## Ti₄NiPd in Cmmm, on the lattice of Ti4PdAu
LAK results
electronic density of states near the Fermi level (within about 0.2 eV): 0.801 states/eV per atom